First-principles data

When a slab cut parallel to the (100) plane of BaPdInSn₂ (about 10 Å thick (on the ordered crystal's own axes), with Cd for the outermost In) is calculated with PBEsol+DMFT, the electronic specific-heat coefficient γ is 5.100 mJ/(mol K²).